Calculated properties

Within DFT (LDA), triclinic K4H4TeS3 [P1, No. 1] is found to have a calculated Eg^dir of 1.187 eV. Within r²SCAN+rVV10 with HSE06 band edges, hexagonal WS2(0001) grown on rhombohedral Bi2Te3(0001) is found to have a ΔEv (WS2 relative to Bi2Te3) of -0.255 eV and a ΔEc (WS2 relative to Bi2Te3) of 0.987 eV. Within DFT-r2SCAN, rhombohedral Cd2InPaO6 (cadmium indium protactinium oxide) [R3, No. 146] is found to have an In-site Vzz of 1.18 ×10²¹ V/m², an EFG asymmetry parameter η at the In site of 0.00, a size of the In NMR quadrupolar coupling CQ of 22.0 MHz, a highest ν_NQR(In) of 3.66 MHz, a Pa-site Vzz of 2.02 ×10²¹ V/m² and an EFG asymmetry parameter η at the Pa site of 0.00. hexagonal MnNb3Se6 (manganese niobium selenide) [P6322, No. 182] was studied in DFT-r2SCAN, where its normalized volume derivative of the magnetic moment, (V/M)(dM/dV) equals 0.32 and its bulk modulus equals 61.9 GPa. Within DFT-r2SCAN, rhombohedral Pr-Mg-Ni-Pd compound PrMg2Ni8Pd [R-3m, No. 166] (remark: 4f moments left out) is found to have a magnetic moment per atom of 0.27 μ_B/atom. tetragonal Zn2SiO4 [I-42d, No. 122] was studied in r²SCAN+U, scaled to measurement, where its Mn²⁺ emission energy (r2SCAN+U) equals 2.30 eV. monoclinic LiCuO2 (lithium copper oxide) [C2/m, No. 12] was studied in r²SCAN+U, where its ρ equals 4.59 g/cm^3 and its energy above the convex hull of competing phases equals 17 meV atom⁻¹. Within DFT-r2SCAN, tetragonal MgPd4PtAs (magnesium palladium platinum arsenide) [P4/mmm, No. 123] is found to have a colour parameter L* of 82, a CIELAB a* (+ red, − green) of 1, a yellowness (b*) of 4 and a C* value in CIELAB color space of 5.